Compound & Space group & Case & Functional & Result & experiment \\
\hline
TlAlSi2S6 & P1 & - & r²SCAN+rVV10 & mass density 3.55 g cm⁻³; energy above the lowest-energy combination of other phases -24 meV atom⁻¹; cohesive energy 4.31 eV atom⁻¹ & - \\
MgAl2GeN4 & I-4 & - & PBEsol & lowest zone-centre optic mode frequency (negative when imaginary) 267.6 cm^-1; mean clamped-ion dielectric constant 4.904; isotropic average of the lattice thermal conductivity tensor at 300 K 81.84 W m⁻¹ K⁻¹; κ_lat ⊥ c at 300 K 83.85 W m⁻¹ K⁻¹; κ_L,c(300 K) 77.82 W m⁻¹ K⁻¹; directionally averaged lattice thermal conductivity at 300 K without isotope scattering 92.58 W m⁻¹ K⁻¹ & - \\
cristobalite-type boron arsenate & I-4 & - & HSE06 & calculated direct gap E_g,dir 7.153 eV & - \\
ThIrSn & P-62m & - & r2SCAN & mass density 13.23 g cm⁻³; cohesive energy 6.38 eV atom⁻¹; total density of states (TDOS) at E_F 0.21 per eV per atom & - \\
cubic BAs & F-43m & -1.5% biaxial strain in the (001) plane & PBEsol & calculated direct gap E_g,dir 3.145 eV & unstrained BAs (F-43m): smallest direct gap 4.12 eV (298 K, ellipsometry) \\
Li3PS4 & I-42m & (100) surface, 11.1 Å film & PBEsol0 & surface electron affinity 2.79 eV & - \\
LiSrAs & Pnma & - & the Wannier-Mott model (on r²SCAN's masses and permittivity) & exciton radius in the hydrogenic Wannier-Mott model 20.8 Å; exciton binding energy E_b (Wannier–Mott model) 0.045 eV & - \\
Na2PdH4 & I4/mmm & - & isotropic Eliashberg theory in PBEsol & isotropic Eliashberg T_c 0.1 K & - \\